Computed values

| Compound | Space group | System | Theory | Remark | Result |
|---|---|---|---|---|---|
| BaCaRu2O8 | R-3 | - | r2SCAN shifted to the HSE06 gap | - | computed onset above band gap 0.08 eV; onset of direct absorption at 10 per μm 2.78 eV; direct absorption at 589 nm 0.00 per μm; efficiency of an ideal solar cell 0.5 μm thick by direct absorption 8.2 % |
| MgSb2S4 | C2/m | - | r2SCAN+rVV10 | - | distance to the next valence band 0.30 eV |
| NpPd2Si2 | I4/mmm | - | HSE06 | not the ground state | density of states within about 0.2 eV of the Fermi level 0.455 states/eV per atom; spin polarisation near the Fermi level -3.25 %; largest spin moment on one atom 3.801 μB |
| Rb3Pb2PaS6 | C2/m | - | r2SCAN+rVV10 | - | energy above hull 0.0 meV/atom; cohesive energy 4.25 eV/atom; density 5.21 g/cm³; formation energy with spin-orbit coupling -1.376 eV/atom |
| MgNiSi2O6 | C2/c | - | r2SCAN+U | - | bulk over shear modulus 1.62; longitudinal sound speed 7.92 km/s; transverse sound speed 4.61 km/s; mean sound speed 5.12 km/s; Debye temperature 706 K; minimum lattice thermal conductivity 2.1 W/(m K) |
| Y2Pt4AuGa3 | P-4m2 | - | r2SCAN | - | states at the Fermi level per eV per atom of its element (Y 4d) 0.57; states at the Fermi level per eV per atom of its element (Pt 5d) 0.18; states at the Fermi level per eV per atom of its element (Au 5d) 0.094; states at the Fermi level per eV per atom of its element (Ga 4s) 0.059; states at the Fermi level per eV per atom of its element (Ga 4p) 0.36 |
| LaAcMgO4 | Cmcm | - | HSE06 | - | computed least direct gap 3.95 eV; computed band gap with spin-orbit coupling 3.74 eV; computed least direct gap with spin-orbit coupling 3.81 eV |
| Mg5Zr7 | Cm | - | r2SCAN | - | elastic constant (C11) 109 GPa; elastic constant (C12) 51.6 GPa; elastic constant (C13) 32.3 GPa; elastic constant (C22) 121 GPa; elastic constant (C23) 28.1 GPa; elastic constant (C33) 143 GPa |
| Sr2P7Br | P213 | - | HSE06 | - | electronic permittivity 5.93; refractive index 2.44; birefringence 0.000; reflectance below the gap 0.175; electronic polarisability 35.9 Å³ per formula unit |
| CaAg3Au2 | C2/m | - | r2SCAN | - | electrons per atom (filled shells, Ag 4d) 9.9; band centre from the Fermi level (filled shells, Ag 4d) -4.72 eV; electrons per atom (filled shells, Au 5d) 9.8; band centre from the Fermi level (filled shells, Au 5d) -4.48 eV |
| 1T-TiS2 | P-3m1 | Tm on Ti's site, in the growth that favours it most | r2SCAN+rVV10 with HSE06 band edges | further charges may be stable | formation energy with Fermi level in mid gap 1.21 eV |
| Ca3AlN3 | P63/m | - | HSE06 | - | computed band gap 1.8 eV |
| RhTe(10-10) on Sr3GeO(100) | - | - | r2SCAN+rVV10 | - | shortest distance across 2.69 Å; interface dipole 2.65 eV |
| MnV3S8 | P63mc | 600 K | r2SCAN | - | lattice thermal conductivity 2.0 W/(m K); isotopically pure lattice thermal conductivity 2.0 W/(m K); lattice thermal conductivity in 100 nm grains 1.5 W/(m K); lattice thermal diffusivity 0.90 mm²/s; isochoric heat capacity 2.21 MJ/(m³ K); heat capacity weighted anharmonic linewidth percent of frequency 4.7 |
| K3B6O10Br | R3m | - | r2SCAN | - | field gradient Vzz (K) 1.54 ×10²¹ V/m²; field gradient's asymmetry (K) 0.36; quadrupole coupling size (K) 2.25 MHz; highest NQR line (K) 1.15 MHz; field gradient Vzz (Br) -2.58 ×10²¹ V/m²; field gradient's asymmetry (Br) 0.00 |
| ScHfP2 | P4/mmm | - | HSE06 | - | density of states within about 0.2 eV of the Fermi level 0.244 states/eV per atom; mean Fermi velocity 9.689 10⁵ m/s |
| Na3Pd3IrO8 | C2/m | - | r2SCAN | - | mean Bader charge (Na) 0.88 e; mean Bader charge (Pd) 1.08 e; mean Bader charge (Ir) 1.96 e; mean Bader charge (O) -0.98 e |
| Ti2Ta4Ge3C3 | C2/c | - | r2SCAN | - | mean Bader basin volume (Ti) 9.1 Å³; mean Bader basin volume (Ta) 13.1 Å³; mean Bader basin volume (Ge) 19.9 Å³; mean Bader basin volume (C) 11.8 Å³ |
| Zr4BN2 | Cmcm | - | r2SCAN | - | adsorption energy of F by r2SCAN -3.308 eV |
| Na3Ca3AlAs4 | P63mc | - | r2SCAN+rVV10 | - | formation energy -1.0 eV/atom |
| nickel dioxide | Pnma | - | r2SCAN | - | formation energy -0.8 eV/atom |
| Ta2NiSe6 | C2/m | - | r2SCAN+rVV10 | - | mean interband ε2 from 800 to 2500 nm 5.7 |
| V6WMn2 | C2/m | - | r2SCAN | - | unscreened plasma energy of free electrons 5.05 eV; least unscreened plasma energy over polarisations 4.54 eV; lowest plasmon 11.14 eV; sunlight absorbed by an opaque piece 35 %; daylight through a 10 nm film 14 %; width of hyperbolic range 0.00 eV |
| Nb4VMn5 | P4/mmm | - | r2SCAN | - | nearest neighbours (V–Mn) 2.60 Å; nearest neighbours (Nb–Mn) 2.63 Å |
| MgFe2(PO4)2 | C2/c | - | r2SCAN+U | - | field gradient Vzz (Mg) 0.87 ×10²¹ V/m²; field gradient's asymmetry (Mg) 0.46; quadrupole coupling size (Mg) 4.17 MHz; highest NQR line (Mg) 1.20 MHz |
| Fe3TiV2(PO4)6 | P1 | - | r2SCAN+U | - | mean Bader charge (Fe) 2.05 e; mean Bader charge (Ti) 2.47 e; mean Bader charge (V) 1.87 e; mean Bader charge (P) 3.91 e; mean Bader charge (O) -1.49 e |
| 3R-CuRhO2 | - | - | r2SCAN+U+rVV10 | - | net magnetic moment 0.0 μB/atom |
| CaAuCd | Pnma | - | r2SCAN | - | plasma frequency 4.48 eV; rms Fermi velocity 6.39 ×10⁵ m/s; resistivity times mean free path 17.0 ×10⁻¹⁶ Ω m²; lowest plasma frequency 4.17 eV; highest plasma frequency 4.76 eV; resistivity times mean free path along best axis 14.4 ×10⁻¹⁶ Ω m² |
| K2CaZr(C2O4)4·8H2O | I-4 | - | r2SCAN and r2SCAN+rVV10 | signs depend on the cell's orientation | ions' part of the Pockels coefficient (r13) -0.27 pm/V; ions' part of the Pockels coefficient (r51) -0.23 pm/V; ions' part of the Pockels coefficient (r41) 0.01 pm/V; ions' part of the Pockels coefficient (r63) 0.02 pm/V |
| Mg3HgTe4 | P-43m | - | r2SCAN+rVV10 | - | net magnetic moment 0.0 μB/atom |
| BaCr(PO4)2 | P-3 | - | r2SCAN+U | - | elastic constant (C11) 129 GPa; elastic constant (C12) 22.2 GPa; elastic constant (C13) 38.9 GPa; elastic constant (C33) 86.8 GPa; elastic constant (C44) 26.5 GPa; elastic constant (C14) -10.7 GPa |
| Sc3Zn3N | Fd-3m | - | r2SCAN, with independent particles | - | film's extinction coefficient k at 365 nm 2.11; film's refractive index n at 365 nm 2.56 |